Compound  Symmetry  Case  Theory  Maximum first-shell bond length around niobium [Å]  Average transverse strain [%]
NbTi5  No. 38  ε_[001] = -1%, uniaxial  DFT (r2SCAN)  3.618  0.355